DFT results

| Crystal | Space group | Theory | Result |
|---|---|---|---|
| tetragonal NiCuO₂ | I4₁22 | PET-MAD-S 1.6 (machine-learned potential) | unit cell volume (16 atoms) 162.5 Å³ |
| orthorhombic PdZnO₂ | Pmna | MACE-MPA-0 (machine-learned potential) | unit cell volume 100.4 Å³; number of formula units Z 2 |
| monoclinic MoNbO₂ | Pm | r²SCAN | unit cell volume (Z = 10) 521.2 Å³ |
| tetragonal ThPbO₃ | P4/nmm | HSE | unit cell volume (Z = 2) 176.3 Å³; volume per atom 17.63 Å³ |
| rhombohedral ordered AlP₀.₂As₀.₈ | R3m | GGA-PBEsol | unit cell volume (hexagonal axes, 30 atoms) 672.4 Å³ |
| orthorhombic Pd₃Cu₃V₂ | Fmmm | r2SCAN+rVV10 | unit cell volume 433.0 Å³; number of atoms in the cell 32 |
| cubic NiCu₂Ag | F4̄3m | revPBE | unit cell volume 216.8 Å³; number of formula units Z 4; volume per atom 13.55 Å³ |
| tetragonal MgBaO₂ | P4/mmm | MACE-MPA-0 (machine-learned potential) | unit cell volume (Z = 1) 69.09 Å³ |
| tetragonal ZnCdMg₄N₄ | P4/mmm | r²SCAN | unit cell volume 165.8 Å³; number of formula units Z 1 |
| tetragonal mercury(II) fluoride | P4/nmm | r2SCAN+D4 | unit cell volume 80.10 Å³; number of formula units Z 2 |
| trigonal HfTlTe₂ | P3̄m1 | r²SCAN | unit cell volume (4 atoms) 122.9 Å³ |
| Sr3LaBi3 | P213 | r2SCAN+rVV10 | unit cell volume (Z = 4) 1012 Å³; volume per atom 36.14 Å³ |
| tetragonal SnNi₃ | I4/mmm | GGA-PBEsol | unit cell volume 99.54 Å³; number of formula units Z 2; volume per atom 12.44 Å³ |
| rhombohedral MgBa₄Se₅ | R3̄m | SevenNet-l3i5 (machine-learned potential) | unit cell volume (hexagonal axes, Z = 3) 1002 Å³ |
| V2PdAu | P4/mmm | PET-OMat-S (machine-learned potential) | unit cell volume 59.16 Å³; number of atoms in the cell 4 |
| Ir4ZnB3 | Pmmm | r²SCAN | unit cell volume (16 atoms) 183.8 Å³ |